Calculated properties

## tetragonal Si₃W₅
RPBE results
adsorption energy of C by RPBE: 1.07 eV

## La₂SiO₅(010) (P2₁/c) grown on BP(110) (F-43m)
r2SCAN+rVV10 results
work of separation: 0.70 J/m²
shortest distance across: 1.42 Å
interface dipole: -1.78 eV

## AlNbPd (space group P6₃/mmc)
PBEsol results
elastic constant C33: 264.0 GPa
elastic constant C44: 34.92 GPa
Drude plasma energy (mean over directions): 5.108 eV
Drude plasma energy (in the basal plane): 3.493 eV
Drude plasma energy (along c): 7.340 eV
resistivity times mean free path, ρλ (mean over directions): 9.566 10⁻¹⁶ Ω m²

## PdIn2Se4 (space group P-3m1)
r2SCAN+rVV10 results
density: 5.88 g/cm³
energy above competing phases: 67 meV/atom
cohesive energy: 3.46 eV/atom
states at Fermi level: 0.29 per eV per atom

## Al₃Cu₂HfNiY₂ (space group Amm2)
SevenNet-l3i5 (machine-learned potential) results
lowest optical phonon at the zone centre (negative if imaginary): 82.44 cm⁻¹

## I₄N₂Rb₅ (space group P2/m)
r2SCAN+rVV10 results
other spins edge below the valence band top: 3.43 eV
other spins edge above the conduction band bottom: 0.24 eV

## Cl₅CoKPb (space group C2/c)
r2SCAN+U+rVV10 results
calculated band gap: 3.14 eV

## Co₂Ge₄O₁₂Zr (space group P4/nbm)
r2SCAN+U results
mean Bader charge (Co): 1.46 e
mean Bader charge (Zr): 2.76 e
mean Bader charge (Ge): 2.50 e
mean Bader charge (O): -1.31 e